Computed values

Crystal  Space group  Method  Nearest neighbours (Sb–Se) [Å]  Nearest neighbours (Sn–Se) [Å]
Sn2Sb2Se5  #164  r2SCAN+rVV10  2.80  2.95